Computed values

Task: estimate the r2SCAN result for SrAg3Zn [P63/mmc].
Answer: color coordinate L* 89, CIE a* 1, color parameter b* 5 and C*$_{ab}$ 5

Q: What does r²SCAN+rVV10 give for telluronevskite (Bi3TeSe2) [P-3m1]?
A: The color coordinate L* is 80, the CIE a* is -2, the color parameter b* is -5 and the C*$_{ab}$ is 6.

Task: estimate the r2SCAN result for BaPdIn2Si [I4mm].
Answer: color coordinate L* 80, CIE a* -3, color parameter b* 1 and C*$_{ab}$ 3

Q: What does r2SCAN give for MnCoNiGe [F$\bar{4}$3m, No. 216]?
A: The color coordinate L* is 76, the CIE a* is -5, the color parameter b* is 11 and the C*$_{ab}$ is 12.

Task: estimate the r2SCAN result for LiNb$_4$O$_6$ [Pmmm, No. 47].
Answer: color coordinate L* 70, CIE a* 1, color parameter b* 4 and C*$_{ab}$ 4

Q: What does r2SCAN give for AgAl7 [Fmmm]?
A: The color coordinate L* is 93, the CIE a* is -1, the color parameter b* is -1 and the C*$_{ab}$ is 1.

Q: What does r2SCAN give for EuMg$_2$Si$_2$ [I4/mmm, No. 139]?
A: The color coordinate L* is 74, the CIE a* is -3, the color parameter b* is 2 and the C*$_{ab}$ is 3.

Task: estimate the r2SCAN result for Y4RhSe2S [P2/m].
Answer: color coordinate L* 63, CIE a* -8, color parameter b* -4 and C*$_{ab}$ 9